r2SCAN gives Ga2AlSb3 [Cm] a mean nearest-neighbour (NN) distance of gallium for a coordination number of 4 of 2.660 Å.